Calculated properties

At the r2SCAN level, rhombohedral Co$_{5}$Pd$_{3}$ (space group R$\bar{3}$m, rhombohedral) (remark: the magnetic order is undecided) shows a magnetic moment of 10.37 μB/formula unit.